crystal & space group & functional & remark & result \\
\hline
Pu-Ga compound PuGa$_{2}$ & P6/mmm, #191 & WC & - & net magnetic moment 5.59 μB per formula unit \\
BaLuCuSe$_{3}$ (barium lutetium copper selenide) & Cmcm, #63 & HSEsol & - & magnetic moment 0.00 μB per formula unit \\
Ta-W-Co-Al compound TaWCo$_{4}$Al$_{2}$ & P4/mmm, #123 & GGA-PBEsol & another spin order may be lower & net moment per formula unit 3.95 μB \\
Cs2Hg3Sn2 & P-43m & r²SCAN & - & total magnetization 0.00 μB per formula unit \\
FeTaO$_{4}$ (iron tantalum oxide) & F222, #22 & HISS & - & net moment per formula unit 0.00 μB \\
PbSb2Te4 & R-3m & optB86b-vdW & - & net moment 0.00 μB/formula unit \\
rock-salt HoSb & - & r²SCAN & 4f moments left out & total spin moment 0.00 μB per formula unit \\
MnFeSiO4 & Imma & r2SCAN+U & - & magnetic moment per formula unit 0.00 μB \\
V-Mn-Co-Al compound VMn$_{4}$CoAl$_{2}$ & R3m, #160 & r²SCAN & - & total magnetic moment per formula unit 2.07 μ_B \\
CoPd$_{2}$Cl$_{6}$ (cobalt palladium chloride) & C2/m, #12 & r2SCAN+U & - & net magnetic moment 0.00 μB/formula unit \\
YPd$_{2}$O$_{4}$ (yttrium palladium oxide) & I4$_{1}$/a, #88 & r²SCAN & - & total spin moment per formula unit 0.00 μB \\
TiTaO$_{4}$ (titanium tantalum oxide) & Cmmm, #65 & optB88-vdW & - & magnetic moment per formula unit 0.62 μB \\
Th2OsSn & Fm-3m & r2SCAN+rVV10 & - & net magnetic moment 0.00 μB/formula unit \\
Sr$_{2}$LuFeO$_{6}$ (strontium lutetium iron oxide) & Fm$\bar{3}$m, #225 & HSEsol & not the ground state & total magnetic moment per formula unit 3.0 μ_B \\
Y$_{2}$Mg$_{2}$O$_{5}$ (yttrium magnesium oxide) & P2$_{1}$/m, #11 & r²SCAN & - & magnetic moment per formula unit 0.00 μB \\
CuAgCr$_{2}$Ti$_{2}$S$_{8}$ & Imm2, #44 & LDA & another spin order may be lower & net magnetic moment 5.98 μB per formula unit \\
Sc$_{5}$SiS$_{4}$ & I4/m, #87 & r²SCAN & - & net magnetic moment 0.00 μB/formula unit \\
suredaite (PbSnS$_{3}$) & - & r2SCAN+rVV10 & - & total spin moment 0.00 μB/formula unit \\
SrCa$_{2}$O$_{3}$ (strontium calcium oxide) & Immm, #71 & r²SCAN & - & total spin moment 0.00 μB per formula unit \\
ZnIn$_{2}$SnN$_{4}$ (zinc indium tin nitride) & Pmn2$_{1}$, #31 & r²SCAN & - & total spin moment 0.00 μB per formula unit \\
As$_2$CdGeK & P$\bar{1}$, no. 2 & r²SCAN & - & total spin moment 0.00 μB per formula unit \\
BaPr$_{2}$CuO$_{5}$ (barium praseodymium copper oxide) & P4/mbm, #127 & r2SCAN+rVV10 & 4f moments left out; the magnetic order is undecided & magnetic moment per formula unit 1.00 μB \\
CoCu & C2/m & vdW-DF-cx & another spin order may be lower & total magnetic moment 1.52 μB/formula unit \\
YFe$_{5}$PS$_{3}$ & Pm, #6 & r²SCAN & the magnetic order is undecided & magnetic moment 0.00 μB per formula unit \\